Simulation summary

We ran rev-vdW-DF2 on NbMoSe4 (Cmm2) and found that its cell volume V (12 atoms) is 253.6 Å³.
We ran DFT-PBEsol on cadmium mercury selenide (CdHgSe2) (No. 74) and found that its cell volume is 732.3 Å³ and its number of formula units Z is 8.
We ran DFT-r2SCAN on CaMgAg4 (C2/m) and found that its unit-cell volume (12 atoms) is 238.9 Å³ and its volume per atom is 19.91 Å³.
When tin sulfide (Sn2S3) (No. 12) is calculated with optPBE-vdW, the cell volume V is 245.0 Å³, the number of atoms in the cell is 10 and the volume per atom is 24.50 Å³.